{"formula": "AlBN₂", "sg": "P-4m2", "case": "temperature: 300, grain: 20", "xc": "r2SCAN", "lattice thermal conductivity along c at 300 K by the Boltzmann equation in r2SCAN [W/(m K)]": 76.68}
{"formula": "Sn₂AgLiSi₃As₆", "sg": "I222", "case": "temperature: 300", "xc": "r²SCAN+rVV10", "lattice thermal conductivity along c at 300 K by the Boltzmann equation in r2SCAN [W/(m K)]": 1.85}
{"formula": "hexagonal MoSi₂", "case": "temperature: 300", "xc": "r2SCAN", "lattice thermal conductivity along c at 300 K by the Boltzmann equation in r2SCAN [W/(m K)]": 24.91, "rise in the lattice thermal conductivity in r2SCAN at 300 K with one isotope of each element [%]": 10.2, "expt.": "MoSi2 (I4/mmm): thermal conductivity = 50.2 W/(m K) (298 K)"}
{"formula": "Pb₄CaSe₅", "sg": "I4/mmm", "case": "temperature: 300", "xc": "r²SCAN+rVV10", "lattice thermal conductivity along c at 300 K by the Boltzmann equation in r2SCAN [W/(m K)]": 1.12}